{"formula": "ZnSe (100)/TiO₂ (100) (P4₂/mnm) stack", "xc": "r2SCAN+rVV10", "work of separation [J/m²]": 0.278, "shortest distance across [Å]": 2.10, "interface dipole [eV]": 0.250}
{"formula": "Fm-3m NaBr(100) on C2/m BaBiO3(010), fit 3", "xc": "r2SCAN+rVV10", "work of separation [J/m²]": 0.556, "shortest distance across [Å]": 2.21, "interface dipole [eV]": -0.0634}
{"formula": "PbCl₂ (001)/BaAl₂O₄ (0001) stack", "xc": "r2SCAN+rVV10", "work of separation [J/m²]": 0.88, "shortest distance across [Å]": 2.27, "interface dipole [eV]": 0.10}
{"formula": "stack of two NbO₂I monolayers", "xc": "r2SCAN+rVV10", "work of separation [J/m²]": 0.272, "shear stiffness [GPa/nm]": 15.9, "gap between the layers' outermost nuclei [Å]": 3.15}
{"formula": "CaTe (100)/Ca₄P₂O (001) stack", "xc": "r2SCAN+rVV10", "work of separation [J/m²]": 1.11, "shortest distance across [Å]": 2.98, "interface dipole [eV]": 1.01}
{"formula": "MoP (101̄1)/Tc (101̄1) stack, lattice match 4", "xc": "r2SCAN+rVV10", "work of separation [J/m²]": 4.78, "shortest distance across [Å]": 2.34, "contact potential [eV]": -0.439}
{"formula": "fluorite-type CdF₂ (110) with a Pt₃Sn (111) overlayer", "xc": "r2SCAN+rVV10", "remark": "this method failed a lab check: a work of adhesion's change between two substrates", "work of separation [J/m²]": 1.04, "work of adhesion (at most twice the metal's surface energy) [J/m²]": 1.04, "contact angle [degrees]": 113}
{"formula": "I41md NbP(101) on I4/mcm TlSe(110)", "xc": "r2SCAN+rVV10", "remark": "this method failed a lab check: work of separation", "work of separation [J/m²]": 1.81}